Calculated properties

At the r²SCAN+rVV10 level, TiN(100) [Fm-3m]/Mo3Ge(100) [Pm-3n] shows a W_sep of 2.57 J m⁻², a shortest film–substrate distance of 2.00 Å and a work function difference (film minus the substrate) of -1.09 eV. At the PBE0 level, RuO4 (C2/c) shows a calculated band-gap energy of 4.23 eV. At the r2SCAN level, LaSiP3 (P21/c) (at 600 K) shows a median free path ℓ of the phonons that carry heat of 25 nm, a median phonon group velocity (heat-carrying modes) of 2.6 km/s and a median relaxation time of heat-carrying phonons of 9.2 ps. According to r²SCAN+U shifted to the HSE06 gap, Ni2CoP2O8 (P21) has a n(589 nm) at 39° from the a axis of 1.74, an index of refraction at 589 nm for light polarized 38° from the c-axis of 1.79 and a n_b(589 nm) of 1.80.